Calculations on TaMoRuPt [Pmmm] with DFT (r2SCAN) yield a unit cell volume (4 atoms) of 61.31 Å³.

With DFT-PBEsol, we obtain for Pb$_2$HfSnO$_6$ [P4/mmm] a unit cell volume (10 atoms) of 136.9 Å³.

Calculations on Ir$_4$MgZnAl$_2$ [I4/mmm] with DFT-PBEsol yield a unit cell volume of 217.6 Å³ and a number of formula units Z of 2.

With DFT (r2SCAN), we obtain for BaF5In [Immm] a unit cell volume of 282.2 Å³ and a number of atoms in the cell of 14.

With DFT (r2SCAN), we obtain for Sr2Au3Al4Sn [P-4m2] a unit cell volume (10 atoms) of 219.3 Å³.

Calculations on Sc4Sb2PSe [P4/mmm] with DFT (r2SCAN) yield a unit cell volume (8 atoms) of 180.8 Å³.

Calculations on Pd2AsTe [P21/c] with DFT (r2SCAN) yield a unit cell volume (16 atoms) of 315.5 Å³ and a volume per atom of 19.72 Å³.

With optB88-vdW, we obtain for Ga$_2$AlAs$_2$Sb [I$\bar{4}$m2] a unit cell volume (Z = 2) of 313.2 Å³.

Calculations on L12 FeNi$_3$ with DFT-PBEsol yield a unit cell volume (4 atoms) of 42.38 Å³ and a volume per atom of 10.60 Å³.

Calculations on ScAsSSe$_3$ [P1] with r2SCAN0 yield a unit cell volume (6 atoms) of 161.3 Å³.

Calculations on Ba$_2$PI [R$\bar{3}$m] with r2SCAN+rVV10 yield a unit cell volume (hexagonal axes) of 478.8 Å³ and a number of atoms in the cell of 12.

With hybrid DFT (HSE06), we obtain for rhombohedral Lu$_6$MoO$_{12}$ a unit cell volume (hexagonal axes) of 736.4 Å³, a number of formula units Z of 3 and a volume per atom of 12.92 Å³.

Calculations on C$_{17}$H$_{19}$ClN$_2$Ti [P$\bar{1}$] with r2SCAN+rVV10 yield a unit cell volume of 760.0 Å³ and a number of atoms in the cell of 80.

With hybrid DFT (HSE06), we obtain for Al7TiV7BO28 [P1] a unit cell volume (44 atoms) of 491.5 Å³.

With SCAN+rVV10, we obtain for AlP [P42/mnm] a unit cell volume (8 atoms) of 170.3 Å³ and a volume per atom of 21.28 Å³.

With hybrid DFT (HSE06), we obtain for Rb$_3$LaCl$_6$ [R$\bar{3}$c] a unit cell volume (hexagonal axes) of 2323 Å³, a number of formula units Z of 6 and a volume per atom of 38.72 Å³.